Simulation summary

r²SCAN gives monoclinic NbZr$_{3}$Sc$_{2}$N$_{6}$ (C2/m) an imaginary part of the interband dielectric function at 3 eV of 1.2 and an imaginary part of the interband dielectric function at 5 eV of 6.5.